Simulation summary

Se1 Zn1
functional: DFT-PBEsol
lattice parameter a: 5.631 Å
theoretical density: 5.371 g cm⁻³
average nearest-neighbour interatomic distance: 2.438 Å
minimum first-shell distance around Zn: 2.438 Å
maximum first-shell Zn–neighbour separation r_max: 2.438 Å
measured: a = 5.669 Å (cubic), density 5.27 g/cm³ (zincblende)

double perovskite Cs2NaScF6
functional: hybrid DFT (HSE06)
calculated minimum direct band gap: 9.486 eV